DFT results

Q: What does r2SCAN+rVV10 give for shandite-type Ni₃S₂Tl₂?
A: The unit cell volume (hexagonal axes, 21 atoms) is 353.6 Å³ and the volume per atom is 16.84 Å³.

Q: What does MACE-MPA-0 (machine-learned potential) give for AlB₃P₄ (space group Cm, No. 8)?
A: The unit cell volume is 214.2 Å³, the number of formula units Z is 2 and the volume per atom is 13.39 Å³.

Q: What does r²SCAN give for CuSn₃Zr₅ (space group P6₃/mcm, No. 193)?
A: The unit cell volume (18 atoms) is 380.3 Å³ and the volume per atom is 21.13 Å³.

Task: estimate the r2SCAN+D3(BJ) result for Br₄C₄S₃ (space group P1̄, No. 2).
Answer: unit cell volume 503.0 Å³ and number of atoms in the cell 22

Q: What does PET-OMat-S (machine-learned potential) give for Pd₃Zr (space group I4/mmm, No. 139)?
A: The unit cell volume (8 atoms) is 131.7 Å³.

Task: estimate the GGA-PBEsol result for ordered Cd₀.₆Zn₀.₄Te (space group I4̄m2, No. 119).
Answer: unit cell volume 631.1 Å³, number of atoms in the cell 20 and volume per atom 31.55 Å³

Q: What does EAM (force field) give for Pd5Pt3 (space group I4/mmm)?
A: The unit cell volume is 234.8 Å³ and the number of atoms in the cell is 16.

Q: What does r²SCAN give for CuMg₃PdY₃Zn (space group P6̄, No. 174)?
A: The unit cell volume (Z = 1) is 197.1 Å³.

Task: estimate the r²SCAN result for HfNb3N4 (space group Pmmm).
Answer: unit cell volume 87.41 Å³ and number of atoms in the cell 8

Task: estimate the OFR2 result for CLaSi₂W₂ (space group P4/mmm, No. 123).
Answer: unit cell volume (Z = 1) 97.19 Å³ and volume per atom 16.20 Å³

Q: What does r²SCAN give for Al₃AsSb₂ (space group Imm2, No. 44)?
A: The unit cell volume (12 atoms) is 326.0 Å³.

Task: estimate the r2SCAN+rVV10 result for ScOI (space group C2/m).
Answer: unit cell volume (Z = 8) 535.7 Å³

Q: What does r²SCAN give for Bi₂Eu₃ (space group P3̄m1, No. 164)?
A: The unit cell volume (Z = 1) is 188.1 Å³.

Q: What does r²SCAN give for As₂KZn₂ (space group P3̄m1, No. 164)?
A: The unit cell volume is 117.2 Å³, the number of atoms in the cell is 5 and the volume per atom is 23.43 Å³.

Q: What does r²SCAN give for Pd₄SSe₃ (space group P4₂/nmc, No. 137)?
A: The unit cell volume is 337.4 Å³ and the number of formula units Z is 2.

Q: What does GGA-PBEsol give for Hg₂PdZn (space group Pmm2, No. 25)?
A: The unit cell volume is 69.63 Å³ and the number of atoms in the cell is 4.

Task: estimate the WC result for Pd2HgCu3 (space group P4/mmm).
Answer: unit cell volume (6 atoms) 82.93 Å³

Task: estimate the Stillinger-Weber (force field) result for 4H-ZnSe (space group P63mc).
Answer: unit cell volume (Z = 4) 182.2 Å³

Task: estimate the MACE-MPA-0 (machine-learned potential) result for PbCdS2 (space group P3m1).
Answer: unit cell volume 123.1 Å³ and number of atoms in the cell 4

Task: estimate the HSE06 result for B₆CaCr₂ (space group Immm, No. 71).
Answer: unit cell volume (Z = 2) 161.9 Å³

Q: What does r2SCAN+rVV10 give for HgMg₄Se₂Te₃ (space group Imm2, No. 44)?
A: The unit cell volume is 610.1 Å³, the number of atoms in the cell is 20 and the volume per atom is 30.50 Å³.

Task: estimate the r²SCAN result for Ag₂DyO₄Tb (space group P3̄m1, No. 164).
Answer: unit cell volume (Z = 1) 132.9 Å³

Q: What does r²SCAN give for BaCu₂P₂ (space group P4/nmm, No. 129)?
A: The unit cell volume (Z = 2) is 182.5 Å³.

Q: What does vdW-DF3-opt2 give for Cu2ZnHfS4 (space group P-42m)?
A: The unit cell volume (Z = 1) is 157.0 Å³.